Ti2CuZn3 (P6_3/mmc) by r²SCAN -> formation energy -0.26 eV per atom